{"compound": "titanite-type CaGe₂O₅", "space_group": "C2/c, monoclinic", "system": "biaxial ε∥ = +1%, (001) plane", "method": "PBEsol", "lowest optical phonon frequency at Γ (imaginary shown as negative) [cm^-1]": 79.50, "one-third of the trace of the high-frequency dielectric tensor": 3.897, "long-wavelength index of refraction (isotropic average)": 1.974}